DFT results

At the r²SCAN+U level, MnTe₆O₁₃ (space group R3̄) shows a heat capacity at constant volume (50 K) of 88 J/(mol K), a heat capacity at constant volume (100 K) of 196 J/(mol K), a heat capacity at constant volume (200 K) of 328 J/(mol K), a heat capacity at constant volume (298 K) of 396 J/(mol K), a heat capacity at constant volume (600 K) of 466 J/(mol K) and a heat capacity at constant volume (1000 K) of 486 J/(mol K).
According to r²SCAN+rVV10, Ca3BiAs (space group Pmmn) has a heat capacity at constant volume (50 K) of 49.0 J/(mol K), a heat capacity at constant volume (100 K) of 90.0 J/(mol K), a heat capacity at constant volume (200 K) of 114.0 J/(mol K), a heat capacity at constant volume (298 K) of 119.5 J/(mol K), a heat capacity at constant volume (600 K) of 123.5 J/(mol K) and a heat capacity at constant volume (1000 K) of 124.0 J/(mol K).
At the DFT-r2SCAN level, ZrCuSi (space group Pnma) shows a heat capacity at constant volume (50 K) of 12.9 J/(mol K), a heat capacity at constant volume (100 K) of 37.8 J/(mol K), a heat capacity at constant volume (200 K) of 60.3 J/(mol K), a heat capacity at constant volume (298 K) of 67.5 J/(mol K), a heat capacity at constant volume (600 K) of 72.9 J/(mol K) and a heat capacity at constant volume (1000 K) of 74.1 J/(mol K).
At the DFT-r2SCAN level, Y2Pd2O5 (space group P42/m) shows a heat capacity at constant volume (50 K) of 27.9 J/(mol K), a heat capacity at constant volume (100 K) of 77.4 J/(mol K), a heat capacity at constant volume (200 K) of 144.0 J/(mol K), a heat capacity at constant volume (298 K) of 177.3 J/(mol K), a heat capacity at constant volume (600 K) of 210.6 J/(mol K) and a heat capacity at constant volume (1000 K) of 219.6 J/(mol K).